Task: estimate the r2SCAN with spin–orbit coupling result for holes in CsNdO2 (P63/mmc).
Answer: 900 K Seebeck coefficient when doped to 1e+18 carriers per cubic centimeter 899 μV K⁻¹, 900 K Seebeck coefficient when doped to 1e+19 carriers per cubic centimeter 701 μV K⁻¹, 900 K Seebeck coefficient when doped to 1e+20 carriers per cubic centimeter 503 μV K⁻¹ and 900 K Seebeck coefficient when doped to 1e+21 carriers per cubic centimeter 307 μV K⁻¹

Q: What does r²SCAN give for C15 ZrFe2 (Fd-3m, No. 227)?
A: The average energy of a set of vacancies is 2.91 eV.

Task: estimate the r²SCAN result for TiNbWBi (P4/nmm, No. 129).
Answer: shear modulus μ 25 GPa and E 67 GPa

Q: What does r²SCAN give for TiRh4Ga3 (P4/mmm, No. 123)?
A: The unscreened Drude ħω_p is 3.85 eV, the unscreened plasma energy (minimum over polarisation directions) is 2.94 eV, the position of the lowest plasmon resonance is 18.91 eV, the solar absorptance of an opaque sample is 49 %, the visible light transmittance of a 10 nm film is 18 % and the spectral width of the hyperbolic regime is 0.00 eV.